Computed values

[PET-OMAD-S+D3(BJ) (machine-learned potential)] Mo3W2S3Se7 (Cm, monoclinic), atomically thin sheet, 2-layer-thick film: energy of cleavage = 0.90 J m⁻²
[LDA] GaSbTe3 (R3m, rhombohedral), atomically thin sheet, 1-layer slab: energy of cleavage = 0.31 J m⁻²
[rev-vdW-DF2] SiC (silicon carbide) (P-6m2, hexagonal), atomically thin sheet, 2-layer-thick film: energy of cleavage = 0.47 J m⁻²
[PET-OMat-S+D3(BJ) (machine-learned potential)] W2S3Se (P2/m), sheet, 4 layers: energy of cleavage = 0.57 J m⁻²
[PBE+D3(BJ)] ZrSnS4 (P2/m), sheet, 1 layer: energy of cleavage = 0.35 J m⁻²
[rev-vdW-DF2] GaInSSe (P6_3mc, hexagonal), atomically thin sheet, 2-layer-thick film: energy of cleavage = 0.27 J m⁻²
[r²SCAN+D3(BJ)] AlCl3 (aluminum chloride) (C2/m, monoclinic), atomically thin sheet, 1-layer slab: energy of cleavage = 0.19 J m⁻²
[PBE+D3(BJ)] Bi3SbTe6 (Pm, monoclinic), atomically thin sheet, 2-layer-thick film (remark: doubtful): energy of cleavage = 0.36 J m⁻²
[r²SCAN+D3(BJ)] MoSeTe (P-3m1, trigonal), atomically thin sheet, 4-layer-thick film: energy of cleavage = 0.45 J m⁻²
[PBE+D3(BJ)] Nb2O5 (niobium pentoxide) (P2_1/m, monoclinic), atomically thin sheet, 2-layer-thick film: energy of cleavage = 0.55 J m⁻²
[PBE+D3(BJ)] ZrSeTe (P-3m1), sheet, 1 layer: energy of cleavage = 0.48 J m⁻²
[vdW-DF-cx] GeBi2Te4 (R-3m), sheet, 2 layers: energy of cleavage = 0.35 J m⁻²